Calculated properties

We ran DFT (r2SCAN) on VTa<sub>2</sub>NbC<sub>4</sub> (space group Pmm2, #25) and found that its cell volume (Z = 1) is 85.76 Å³ and its volume per atom is 10.72 Å³.

When rocksalt CdTe (space group Fm-3m, #225) is calculated with DFT (r2SCAN), the volume of the unit cell (Z = 4) is 225.3 Å³.

When NaAgGa<sub>2</sub>Br<sub>8</sub> (space group Amm2, #38) is calculated with MACE-MPA-0+D3(BJ) (machine-learned potential), the cell volume is 813.4 Å³ and the number of formula units Z is 2.

When Hf<sub>5</sub>Ru<sub>8</sub>In<sub>5</sub> (space group C2/m, #12) is calculated with DFT (r2SCAN), the volume of the unit cell is 643.0 Å³, the number of formula units Z is 2 and the volume per atom is 17.86 Å³.

When Nb<sub>4</sub>WReB<sub>4</sub> (space group P4/m, #83) is calculated with DFT (r2SCAN), the unit cell volume is 121.3 Å³, the number of atoms in the cell is 10 and the volume per atom is 12.13 Å³.

We ran r²SCAN+rVV10 on KCuZrSe<sub>3</sub> (space group Cmcm, #63) and found that its unit cell volume (Z = 4) is 568.6 Å³.

We ran DFT (r2SCAN) on Co<sub>2</sub>Al<sub>2</sub>Si (space group P-3m1, #164) and found that its cell volume V (5 atoms) is 63.35 Å³.

We ran r²SCAN+rVV10 on LiSr<sub>2</sub>CoH<sub>6</sub> (space group Fm-3m, #225) and found that its unit cell volume is 417.6 Å³, its number of formula units Z is 4 and its volume per atom is 10.44 Å³.

When NbW2 (space group I4/mmm) is calculated with DFT (PBEsol), the volume of the unit cell (6 atoms) is 97.32 Å³ and the volume per atom is 16.22 Å³.

When PtSnV<sub>2</sub>Se<sub>8</sub> (space group P3m1, #156) is calculated with rev-vdW-DF2, the cell volume V (12 atoms) is 265.0 Å³.

When LiGeP (space group R3m) is calculated with DFT (r2SCAN), the unit cell volume (hexagonal axes, 9 atoms) is 170.1 Å³.

When RbIO<sub>3</sub> (space group R3m, #160) is calculated with DFT (r2SCAN), the unit cell volume (hexagonal axes) is 281.1 Å³, the number of formula units Z is 3 and the volume per atom is 18.74 Å³.

We ran r²SCAN+U on Ti<sub>2</sub>WO<sub>6</sub> (space group Pnnm, #58) and found that its unit cell volume (Z = 2) is 195.5 Å³ and its volume per atom is 10.86 Å³.

When K3UBr6 (space group P21/c) is calculated with r²SCAN+U, the volume of the conventional unit cell is 751.6 Å³ and the number of atoms in the cell is 20.

When Pb<sub>5</sub>SeTe<sub>4</sub> (space group C2/m, #12) is calculated with DFT (r2SCAN), the volume of the unit cell is 674.7 Å³ and the number of formula units Z is 2.

When Mn<sub>2</sub>Ga<sub>6</sub>P (space group P4/mmm, #123) is calculated with DFT (r2SCAN), the unit cell volume is 190.6 Å³ and the number of atoms in the cell is 9.

When AuIn<sub>2</sub> (space group Fm-3m, #225) is calculated with rev-vdW-DF2, the unit cell volume (Z = 4) is 292.6 Å³.

When TiWSi<sub>4</sub> (space group Amm2, #38) is calculated with DFT (PBE), the volume of the unit cell is 170.0 Å³, the number of atoms in the cell is 12 and the volume per atom is 14.17 Å³.

We ran OFR2 on PtTeO (space group P4/mmm) and found that its unit-cell volume is 51.29 Å³ and its number of formula units Z is 1.

We ran DFT (LDA) on Zn<sub>4</sub>SSe<sub>2</sub>Te (space group P3m1, #156) and found that its volume of the conventional unit cell is 175.7 Å³, its number of formula units Z is 1 and its volume per atom is 21.96 Å³.

When Mg<sub>2</sub>ZnGa<sub>5</sub> (space group Cmmm, #65) is calculated with HISS+SOC, the cell volume is 283.5 Å³, the number of formula units Z is 2 and the volume per atom is 17.72 Å³.

We ran DFT (PBE) on Cs<sub>3</sub>K<sub>9</sub>In<sub>2</sub>As<sub>6</sub> (space group Pm, #6) and found that its unit cell volume is 729.9 Å³, its number of atoms in the cell is 20 and its volume per atom is 36.49 Å³.

We ran r²SCAN+D3(BJ) on Pt<sub>3</sub>TeS<sub>5</sub> (space group Cm, #8) and found that its unit cell volume (18 atoms) is 357.0 Å³.

We ran DFT (r2SCAN) on HoAuPb (space group F-43m) and found that its volume of the unit cell (Z = 4) is 308.3 Å³.

We ran revPBE on YAlO<sub>3</sub> (space group R-3c, #167) and found that its volume of the unit cell (hexagonal axes) is 317.7 Å³ and its number of formula units Z is 6.

We ran DFT (r2SCAN) on Mo<sub>3</sub>Ni<sub>11</sub>C<sub>2</sub> (space group Cmmm, #65) and found that its unit cell volume is 357.4 Å³, its number of formula units Z is 2 and its volume per atom is 11.17 Å³.

When Sr<sub>2</sub>SbTaO<sub>6</sub> (space group P4/mmm, #123) is calculated with DFT (PBE), the volume of the unit cell (Z = 1) is 148.1 Å³ and the volume per atom is 14.81 Å³.

When PbGe<sub>13</sub> (space group I-4m2, #119) is calculated with DFT (r2SCAN), the unit cell volume (Z = 2) is 672.4 Å³ and the volume per atom is 24.01 Å³.

We ran DFT (LDA) on Rb<sub>2</sub>Li<sub>2</sub>ZrTe<sub>4</sub> (space group C222, #21) and found that its volume of the unit cell (18 atoms) is 588.0 Å³.

When CaF<sub>2</sub> (space group Pn-3m, #224) is calculated with DFT (r2SCAN), the cell volume is 121.3 Å³ and the number of formula units Z is 2.

We ran mBEEF on ZnAlInTiO<sub>6</sub> (space group R3, #146) and found that its cell volume V (hexagonal axes, 30 atoms) is 317.6 Å³.

When Zr2TiAl3 (space group P63/mmc) is calculated with PET-MAD-S 1.6 (machine-learned potential), the unit-cell volume is 220.3 Å³ and the number of formula units Z is 2.